Computed values

We ran DFT (r2SCAN) on Ca1 Ga1 Pd2 (space group No. 194) and found that its net magnetic moment is 0.00 μB/formula unit. When HgV4O8 (space group I4/m) is calculated with DFT (r2SCAN), the net magnetic moment is 4.49 μB/formula unit.